DFT results

| crystal | symmetry | method | result |
|---|---|---|---|
| LiZrO(PO4) | C2/c | DFT-r2SCAN | field gradient Vzz (Li) -0.26 ×10²¹ V/m²; field gradient's asymmetry (Li) 0.53; quadrupole coupling size (Li) 0.253 MHz; highest NQR line (Li) 0.132 MHz; field gradient Vzz (Zr) -17.0 ×10²¹ V/m²; field gradient's asymmetry (Zr) 0.25 |
| Na3ScAl2Se6 | C2/m | DFT-r2SCAN | field gradient Vzz (Sc) 0.52 ×10²¹ V/m²; field gradient's asymmetry (Sc) 0.05; quadrupole coupling size (Sc) 2.79 MHz; highest NQR line (Sc) 0.598 MHz; field gradient Vzz (Al) -0.07 ×10²¹ V/m²; field gradient's asymmetry (Al) 0.47 |